Calculated properties

Calculations on Sr2TiTaO6 [P4/mmm, No. 123] with PET-OMat-S (machine-learned potential) yield a volume of the conventional unit cell (10 atoms) of 129.5 Å³. With r2SCAN meta-GGA, we obtain for NaVWO6 [P3] a volume of the conventional unit cell (9 atoms) of 112.1 Å³. With PET-OMat-S (machine-learned potential), we obtain for thallium bismuth sulfide [R-3m, No. 166] a volume of the conventional unit cell (hexagonal axes) of 332.6 Å³ and a number of formula units Z of 3. With DFT (PBEsol), we obtain for Cu2SnS3 [Cc] a volume of the conventional unit cell of 480.7 Å³ and a number of atoms in the cell of 24. Calculations on Rb3VO(CO3)(O2)2 [Cm, No. 8] with r2SCAN+rVV10 yield a volume of the conventional unit cell of 417.3 Å³ and a number of atoms in the cell of 26. Calculations on L12 PtPd3 with r2SCAN meta-GGA yield a volume of the conventional unit cell of 59.85 Å³, a number of atoms in the cell of 4 and a volume per atom of 14.96 Å³. Calculations on V2TaNbC4 [P2/m, No. 10] with OFR2 yield a volume of the conventional unit cell of 80.44 Å³ and a number of formula units Z of 1. With DFT (PBEsol), we obtain for monoclinic niobium ditelluride [C2/m, No. 12] a volume of the conventional unit cell (Z = 6) of 456.1 Å³. With PBE0, we obtain for holmium titanate pyrochlore a volume of the conventional unit cell (88 atoms) of 1011 Å³. Calculations on MoTc3Al2B4 [Amm2, No. 38] with r2SCAN meta-GGA yield a volume of the conventional unit cell of 207.8 Å³ and a number of atoms in the cell of 20. Calculations on NaCl-type potassium bromide with r2SCAN+D4 yield a volume of the conventional unit cell of 284.9 Å³ and a number of atoms in the cell of 8. With MACE-MPA-0 (machine-learned potential), we obtain for TiAlBr6 [R-3, No. 148] a volume of the conventional unit cell (hexagonal axes) of 653.0 Å³, a number of atoms in the cell of 24 and a volume per atom of 27.21 Å³. With r2SCAN+U+rVV10, we obtain for CoInTeO5 [Pc, No. 7] a volume of the conventional unit cell of 382.4 Å³ and a number of atoms in the cell of 32. With DFT (PBEsol), we obtain for SnMnS3 [P21/m, No. 11] a volume of the conventional unit cell (10 atoms) of 204.4 Å³ and a volume per atom of 20.44 Å³. With DFT (PBEsol), we obtain for Ga3AlP4 [P3m1] a volume of the conventional unit cell (8 atoms) of 161.5 Å³ and a volume per atom of 20.19 Å³. With r2SCAN meta-GGA, we obtain for UFeAl2 [Cmcm] a volume of the conventional unit cell (16 atoms) of 272.0 Å³.